Simulation summary

Formula  Space group  Theory  ρλ along the worst axis [×10⁻¹⁶ Ω m²]  Degree of spin polarization of the current [%]
monoclinic Ba₄Ag₃Te  #6  r2SCAN meta-GGA  59.2  -2